{"compound": "monteponite (cadmium oxide)", "system": "at 8 GPa", "method": "PBEsol", "average DOS within approximately ±0.2 eV of the Fermi level [states/eV per atom]": 0.037}
{"compound": "tetragonal AlPt2Ti", "space_group": "No. 99", "method": "r²SCAN", "average DOS within approximately ±0.2 eV of the Fermi level [states/eV per atom]": 0.444, "average Fermi velocity [10⁵ m/s]": 3.491, "isotropic shear modulus μ (Hill approximation) [GPa]": 52.44, "Hill Young's modulus EH [GPa]": 143.0, "C11 [GPa]": 204.0, "C12 [GPa]": 181.1}